compound	space group	functional	twice the first moment of the Eliashberg function α²F(ω) in r2SCAN [meV²]	Allen-Dynes logarithmic average frequency ωln calculated with the r2SCAN functional [meV]
rhombohedral ErCaTe₂	R3̄m	DFT (r2SCAN)	50	9.4